formula, symmetry, theory, remark, result
Na2TlVBr6, P1, r2SCAN+U+rVV10, -, total spin moment per formula unit 2.0 μB
Ru₃Ag₂NiAl₂, "P4/mmm, tetragonal", GGA-PBEsol, another spin order may be lower, magnetic moment 1.95 μB per formula unit
Bi11CuTa3ReO28, P1, HSE, -, total magnetic moment 0.00 μB/formula unit
beta-GeTe, -, HSE, -, total moment μ_tot 0.00 μB per formula unit
Mn₄NBr₅, "P1, triclinic", r2SCAN+U+rVV10, -, total magnetic moment 5.0 μB/formula unit
Pt₂NiCo₃, "C2/m, monoclinic", TASK, another spin order may be lower, total moment μ_tot 7.42 μB per formula unit
FeNiAl₂, "Fm3̄m, cubic", r²SCAN, -, magnetic moment 0.00 μB/formula unit
Na₃MoO₅, "P4/nmm, tetragonal", r2SCAN+U, the magnetic order is undecided, total magnetic moment 1.00 μB per formula unit
orthorhombic CaHfO₃, -, r²SCAN, -, total spin moment per formula unit 0.00 μB
CuTa2O6, P-1, MVS, other calculations of this phase find no net moment, magnetic moment per formula unit 1.00 μB
Rb₄IrO₄, "C2/m, monoclinic", r2SCAN+rVV10, other calculations of this phase find no net moment, total spin moment per formula unit 3.00 μB
monoclinic Y₂WO₆, -, r2SCAN+rVV10, -, magnetic moment 0.00 μB per formula unit
FeRh₂Pt, "I4̄m2, tetragonal", r²SCAN, -, total magnetic moment per formula unit 4.28 μ_B
RhCo₅Ni₂, "Pmmn, orthorhombic", vdW-DF2, -, net moment 10.56 μB/formula unit
CuZn₃O₃, "Cm, monoclinic", r²SCAN, -, total spin moment 0.00 μB/formula unit
Fe₃Ru₃Ag, "Pmm2, orthorhombic", r²SCAN, the magnetic order is undecided, magnetic moment 8.2 μB/formula unit
NbGeSb, "P4/nmm, tetragonal", revTPSS, -, magnetic moment per formula unit 0.00 μB
KI, Fd-3m, GGA-PBE, -, magnetic moment 0.00 μB/formula unit
Ag₂NbO₃, "Pma2, orthorhombic", r²SCAN, -, total magnetic moment 0.00 μB/formula unit
FeVO4, F222, r²SCAN, -, magnetic moment 0.00 μB/formula unit
Ge₃F₈, "P2₁/c, monoclinic", r2SCAN+rVV10, -, magnetic moment 0.00 μB per formula unit
CdS₂O₇, "P2₁2₁2₁, orthorhombic", r²SCAN, -, total spin moment 0.00 μB/formula unit
ilmenite-type NaNbO3, R-3, GGA-PBE, -, net magnetic moment 0.00 μB/formula unit
TaNbC₂, "P6₃/mmc, hexagonal", r²SCAN, -, magnetic moment 0.00 μB/formula unit